Ca₂Sc₂AlSe₆ [C2/m, #12] was studied in SG4, where its unit cell volume equals 512.4 Å³ and its number of formula units Z equals 2.
Within GGA-PBEsol, trirutile MgTa₂O₆ is found to have a unit cell volume of 203.7 Å³, a number of formula units Z of 2 and a volume per atom of 11.32 Å³.
Sr₂CaSe₃ [P-3m1, #164] was studied in SOGGA, where its cell volume V equals 168.5 Å³, its number of atoms in the cell equals 6 and its volume per atom equals 28.08 Å³.
Te [R-3, #148] was studied in PET-OMAD-S (machine-learned potential), where its unit-cell volume (hexagonal axes, 18 atoms) equals 592.5 Å³ and its volume per atom equals 32.91 Å³.